Computed values

[HSE03] Nb2Ru3Co (space group R-3m, #166): volume of the conventional unit cell (hexagonal axes, Z = 3) = 259.8 Å³
[MS-PBEl] ordered BeCdS0.5Te1.5 (space group Pmm2, #25): unit-cell volume = 210.2 Å³, number of atoms in the cell = 8
[DFT-r2SCAN] AgAl3 (space group P-6m2, #187): conventional cell volume = 65.14 Å³, number of formula units Z = 1
[rigid-ion Morse (force field)] ilmenite NiTiO3 (remark: not the ground state): unit cell volume (hexagonal axes, 30 atoms) = 311.8 Å³
[r2SCAN+D3(BJ)] Nb2MoSe6 (space group C2/m, #12): unit-cell volume = 393.0 Å³, number of atoms in the cell = 18
[DFT-r2SCAN] Li2La3O6 (space group Fmmm): cell volume V (44 atoms) = 568.5 Å³
[DFT-PBEsol] Sr2CdP2 (space group Cmc21, #36): unit cell volume (20 atoms) = 521.7 Å³
[optPBE-vdW] CrAlS3 (space group Cmc21): unit cell volume = 397.5 Å³, number of formula units Z = 4, volume per atom = 19.87 Å³
[MACE-MPA-0 (machine-learned potential)] Li2InBiCl6 (space group R-3): cell volume V (hexagonal axes) = 897.3 Å³, number of atoms in the cell = 30
[r2SCAN+rVV10] Cm4CN (space group P4122, #91): conventional cell volume (24 atoms) = 543.1 Å³, volume per atom = 22.63 Å³
[DFT-PBE] In2GaAsSb2 (space group Pm, #6): unit cell volume = 384.1 Å³, number of formula units Z = 2, volume per atom = 32.01 Å³
[WC] SiGe (space group P3m1): unit cell volume = 171.2 Å³, number of formula units Z = 4
[PET-OMAD-S (machine-learned potential)] Mg3Y3AuCu2 (space group P-62m): unit cell volume (9 atoms) = 190.8 Å³
[r2SCAN+rVV10] LaAuTe2 (space group Pbcm): unit-cell volume = 466.9 Å³, number of formula units Z = 4
[DFT-r2SCAN] Ga3AlN3As (space group Pm, #6): cell volume V (8 atoms) = 108.4 Å³, volume per atom = 13.55 Å³
[DFT-r2SCAN] Rb2LiRhBr6 (space group P-3m1): volume of the conventional unit cell = 303.2 Å³, number of formula units Z = 1, volume per atom = 30.32 Å³